DFT results

Compound & Space group & Theory & Result \\
\hline
cubic tristrontium dinitride & Ia$\bar{3}$ & r2SCAN & volume of the conventional unit cell (Z = 16) 1842 Å³ \\
ZnO2 & Pa-3 & r2SCAN+D4 & unit cell volume 114.7 Å³; number of formula units Z 4 \\
orthorhombic Ba1 Mg2 Sb2 & Pnma & r2SCAN+rVV10 & unit cell volume (20 atoms) 627.2 Å³; volume per atom 31.36 Å³ \\
tetragonal Al2 Ge1 N4 Zn1 & I$\bar{4}$2m & r2SCAN+SOC & unit cell volume 173.7 Å³; number of formula units Z 2 \\
Au & Im-3m & PBEsol & unit-cell volume (2 atoms) 34.02 Å³; volume per atom 17.01 Å³ \\
triclinic C16 Re1 Ta8 Zr7 & P$\bar{1}$ & PBEsol & conventional cell volume 369.9 Å³; number of formula units Z 1 \\
tetragonal Co2 Nb1 Rh1 & P4/mmm & SevenNet-l3i5 (machine-learned potential) & conventional cell volume 52.62 Å³; number of formula units Z 1 \\
In2Al & P21/c & r2SCAN & unit cell volume (Z = 24) 1678 Å³; volume per atom 23.31 Å³ \\
hexagonal As1 Cd1 K1 & P6$_{3}$/mmc & r2SCAN+rVV10 & conventional cell volume 173.7 Å³; number of formula units Z 2 \\
tetragonal Ag1 Al2 Ba1 Sn1 & I4mm & r2SCAN & conventional cell volume 250.0 Å³; number of formula units Z 2; volume per atom 25.00 Å³ \\
orthorhombic Hf2 Mn3 Ta1 & Pbcm & r2SCAN+rVV10 & volume of the conventional unit cell (Z = 4) 395.0 Å³ \\
orthorhombic Ge1 O8 Si2 Sn1 & Cmmm & rigid-ion Morse (force field) & conventional cell volume (24 atoms) 226.9 Å³ \\
CLYC (caesium lithium yttrium chloride) & - & PBE0 & unit cell volume 1172 Å³; number of formula units Z 4; volume per atom 29.29 Å³ \\
GdVO4 & I41/amd & r2SCAN & cell volume (Z = 4) 330.0 Å³ \\
PbBeF4 & P3221 & PBE & unit cell volume 311.9 Å³; number of atoms in the cell 18 \\
rhombohedral Ag1 Ba2 P1 & R$\bar{3}$m & LDA & unit cell volume (hexagonal axes, Z = 3) 418.0 Å³ \\
Sc4Co2Cu & R-3m & PBEsol & unit cell volume (hexagonal axes) 353.2 Å³; number of formula units Z 3 \\
monoclinic B4 Co1 Fe3 La1 & Pc & r2SCAN & unit-cell volume 195.7 Å³; number of formula units Z 2 \\
monoclinic F6 Ni1 Pd2 & P2$_{1}$/c & r2SCAN+U & cell volume V (72 atoms) 919.4 Å³ \\
triclinic F27 Nb4 Sc4 & P$\bar{1}$ & r2SCAN & cell volume V 497.7 Å³; number of formula units Z 1 \\
orthorhombic N4 Nb3 Ta1 & Pmm2 & PBEsol & volume of the unit cell 85.18 Å³; number of formula units Z 1 \\
tetragonal Br1 P1 Zn2 & P$\bar{4}$m2 & PET-OMAD-S (machine-learned potential) & cell volume 90.96 Å³; number of atoms in the cell 4 \\
rhombohedral Li3 Rb3 Sb2 & R$\bar{3}$m & r2SCAN+rVV10 & unit cell volume (hexagonal axes) 855.6 Å³; number of formula units Z 3 \\
CuCoNi & I4mm & PBEsol & unit-cell volume (Z = 2) 64.24 Å³ \\